Mg$_{2}$Tm Laves phase | r2SCAN meta-GGA | per-atom electron population of the occupied Tm(5d) states 2.4 | centre of gravity of the occupied Tm 5d states with respect to the Fermi energy -1.24 eV